Compound, Space group, Functional, Remark, Total magnetic moment per formula unit [μB]
Sc3Mn2Ag, #123, DFT (PBEsol), another spin order may be lower, 3.13
BeAl2Te4, #82, HSEsol, -, 0.00
Fe3Co3Zn2C2, #99, WC, another spin order may be lower, 5.11
Na2Hg3Ge2, R-3m, r2SCAN meta-GGA, -, 0.00
CaMoSiO5, C2/c, r2SCAN+U, -, 0.00
CsTiO(PO4), P-3, r2SCAN meta-GGA, -, 0.00
YbAu3Al7, #167, r2SCAN meta-GGA, -, 0.00
Fe2Se3, #167, r2SCAN meta-GGA, the magnetic order is undecided, 0.00
NbB, I41/amd, r2SCAN meta-GGA, -, 0.00
Cu3CdZn2O6, P3m1, DFT-LDA, -, 0.02
Ruddlesden–Popper Sr4V3O10, -, r2SCAN meta-GGA, not the ground state, 3.00
NaTl5Pb5, #8, r2SCAN meta-GGA, -, 0.00
Mn2Mo, #12, DFT (PBEsol), another spin order may be lower, 2.31
PrCo5P3, #63, DFT (PBE), 4f moments left out, 0.00
Bi2Sn2Te3, #166, r2SCAN+rVV10, -, 0.00
Ca2HgAs2, #36, r2SCAN+rVV10, -, 0.00
spinel CoCr2O4, -, HSE06 hybrid DFT, -, 3.00
MoSeO4, P2/m, DFT (PBEsol), -, 0.00
Pb4OF6, P42/nmc, r2SCAN meta-GGA, -, 0.00
Sr2NiSeO6, #87, r2SCAN meta-GGA, not the ground state, 2.0